First-principles data

MgScGa (P31m), Sn substituting for Ga (next to 6 Mg and 3 Sc), 1 in 9; MACE-MPA-0 (machine-learned potential); energy of substitution: 0.11 eV